Simulation summary

Ge3 Hf3 Ru2 (#63) | PBE | magnetic moment: 0.00 μB per formula unit
Ag1 Bi15 Ge16 Te48 (#5) | r²SCAN+rVV10 (remark: the magnetic order is undecided) | total spin moment: 1.14 μB per formula unit
Lu1 Pd1 Zn2 (#216) | r²SCAN | magnetic moment: 0.00 μB per formula unit
Cd1 Pr1 Sb2 (#129) | r²SCAN+rVV10 (remark: 4f moments left out) | total spin moment: 0.00 μB per formula unit